compound & space group & theory & volume in the random-phase approximation [Å³ per atom] \\
\hline
AlK$_3$O$_3$ & C2/m, monoclinic & the RPA on the volume (on r²SCAN's orbitals) & 17.25 \\